Computed values

| Compound | Symmetry | Case | Method | Result |
|---|---|---|---|---|
| Ta5W3 | P4/mmm | - | DFT-r2SCAN | ħω_p (intraband, unscreened) 6.90 eV; lowest of the three principal unscreened plasma energies 5.59 eV; position of the lowest plasmon resonance 23.92 eV; opaque-surface solar absorptance α_sol 37 %; visible transmittance T_vis at a film thickness of 10 nm 22 %; hyperbolic window width 0.00 eV |
| Mg2Ag6In | P42/mnm | gap: HSE06, wavelength: 365, period: 100, width: 30, height: 150 | Meep, on PBEsol | extinction ratio of the wire-grid polariser at a wavelength of 365 nm 18.3 dB; wire-grid transmission for the passed polarisation at 365 nm 66 % |